Simulation summary

Task: estimate the r²SCAN result for Sr₂Cu₂Al (#15).
Answer: plasma frequency 2.96 eV, rms Fermi velocity 3.77 ×10⁵ m/s, resistivity times mean free path 23.4 ×10⁻¹⁶ Ω m², lowest plasma frequency 2.31 eV, highest plasma frequency 3.90 eV and resistivity times mean free path along best axis 14.2 ×10⁻¹⁶ Ω m²

Task: estimate the r²SCAN result for Ti₂Ge (#62).
Answer: plasma frequency 1.42 eV, rms Fermi velocity 1.41 ×10⁵ m/s, resistivity times mean free path 37.7 ×10⁻¹⁶ Ω m², lowest plasma frequency 1.05 eV, highest plasma frequency 1.75 eV and resistivity times mean free path along best axis 26.9 ×10⁻¹⁶ Ω m²

Q: What does r²SCAN give for Ni₂RhPt₃ (#65)?
A: The plasma frequency is 5.50 eV, the rms Fermi velocity is 3.93 ×10⁵ m/s, the resistivity times mean free path is 7.62 ×10⁻¹⁶ Ω m², the lowest plasma frequency is 5.27 eV, the highest plasma frequency is 5.77 eV and the resistivity times mean free path along best axis is 7.33 ×10⁻¹⁶ Ω m².

Q: What does r²SCAN+rVV10 give for LaZrSb₃ (#57)?
A: The plasma frequency is 3.20 eV, the rms Fermi velocity is 5.18 ×10⁵ m/s, the resistivity times mean free path is 29.6 ×10⁻¹⁶ Ω m², the lowest plasma frequency is 1.13 eV, the highest plasma frequency is 3.89 eV and the resistivity times mean free path along best axis is 21.2 ×10⁻¹⁶ Ω m².

Task: estimate the r²SCAN result for SrY₃V₄O₁₆ (#115).
Answer: plasma frequency 0.82 eV, rms Fermi velocity 1.04 ×10⁵ m/s, resistivity times mean free path 79.9 ×10⁻¹⁶ Ω m², lowest plasma frequency 0.66 eV, highest plasma frequency 0.90 eV and resistivity times mean free path along best axis 70.8 ×10⁻¹⁶ Ω m²

Q: What does r²SCAN give for Mg6PtGa (I4/mmm)?
A: The plasma frequency is 6.35 eV, the rms Fermi velocity is 10.1 ×10⁵ m/s, the resistivity times mean free path is 13.0 ×10⁻¹⁶ Ω m², the lowest plasma frequency is 4.62 eV, the highest plasma frequency is 7.06 eV and the resistivity times mean free path along best axis is 10.9 ×10⁻¹⁶ Ω m².

Q: What does r²SCAN give for La2NiIrGe4 (Amm2)?
A: The plasma frequency is 4.12 eV, the rms Fermi velocity is 5.24 ×10⁵ m/s, the resistivity times mean free path is 16.1 ×10⁻¹⁶ Ω m², the lowest plasma frequency is 2.51 eV, the highest plasma frequency is 4.74 eV and the resistivity times mean free path along best axis is 11.6 ×10⁻¹⁶ Ω m².

Task: estimate the r²SCAN result for La4PdSn8 (Pmm2).
Answer: plasma frequency 3.25 eV, rms Fermi velocity 5.77 ×10⁵ m/s, resistivity times mean free path 28.9 ×10⁻¹⁶ Ω m², lowest plasma frequency 1.41 eV, highest plasma frequency 4.07 eV and resistivity times mean free path along best axis 18.7 ×10⁻¹⁶ Ω m²

Q: What does r²SCAN give for Y₄PdAl (#216)?
A: The plasma frequency is 1.60 eV, the rms Fermi velocity is 1.69 ×10⁵ m/s and the resistivity times mean free path is 34.9 ×10⁻¹⁶ Ω m².

Task: estimate the r²SCAN result for ordered Hf₀.₇₅Zr₀.₂₅Rh (#166).
Answer: plasma frequency 3.75 eV, rms Fermi velocity 3.39 ×10⁵ m/s, resistivity times mean free path 12.9 ×10⁻¹⁶ Ω m², lowest plasma frequency 3.72 eV, highest plasma frequency 3.81 eV and resistivity times mean free path along best axis 12.7 ×10⁻¹⁶ Ω m²

Q: What does r²SCAN give for MgCo₅Ga₄ (#123)?
A: The plasma frequency is 3.16 eV, the rms Fermi velocity is 4.13 ×10⁵ m/s, the resistivity times mean free path is 21.6 ×10⁻¹⁶ Ω m², the lowest plasma frequency is 2.66 eV, the highest plasma frequency is 3.38 eV and the resistivity times mean free path along best axis is 18.9 ×10⁻¹⁶ Ω m².

Q: What does r²SCAN give for Mg₆In₂Al (#15)?
A: The plasma frequency is 6.22 eV, the rms Fermi velocity is 8.93 ×10⁵ m/s, the resistivity times mean free path is 12.2 ×10⁻¹⁶ Ω m², the lowest plasma frequency is 5.95 eV, the highest plasma frequency is 6.45 eV and the resistivity times mean free path along best axis is 11.3 ×10⁻¹⁶ Ω m².

Task: estimate the r²SCAN result for LaRhCuGa2 (P4/nmm).
Answer: plasma frequency 4.59 eV, rms Fermi velocity 4.53 ×10⁵ m/s, resistivity times mean free path 11.4 ×10⁻¹⁶ Ω m², lowest plasma frequency 3.12 eV, highest plasma frequency 5.17 eV and resistivity times mean free path along best axis 8.94 ×10⁻¹⁶ Ω m²

Q: What does r²SCAN+rVV10 give for Nb2WSe6 (C2/m)?
A: The plasma frequency is 1.69 eV, the rms Fermi velocity is 2.87 ×10⁵ m/s, the resistivity times mean free path is 53.9 ×10⁻¹⁶ Ω m², the lowest plasma frequency is 0.93 eV, the highest plasma frequency is 2.46 eV and the resistivity times mean free path along best axis is 27.8 ×10⁻¹⁶ Ω m².

Q: What does r²SCAN+rVV10 give for Y₈Bi₃Sb₃ (#5)?
A: The plasma frequency is 1.18 eV, the rms Fermi velocity is 1.80 ×10⁵ m/s, the resistivity times mean free path is 71.2 ×10⁻¹⁶ Ω m², the lowest plasma frequency is 1.14 eV, the highest plasma frequency is 1.25 eV and the resistivity times mean free path along best axis is 65.2 ×10⁻¹⁶ Ω m².

Q: What does r²SCAN+rVV10 give for Ca3GaP (Pnma)?
A: The plasma frequency is 2.70 eV, the rms Fermi velocity is 5.01 ×10⁵ m/s, the resistivity times mean free path is 36.3 ×10⁻¹⁶ Ω m², the lowest plasma frequency is 0.58 eV, the highest plasma frequency is 3.77 eV and the resistivity times mean free path along best axis is 22.2 ×10⁻¹⁶ Ω m².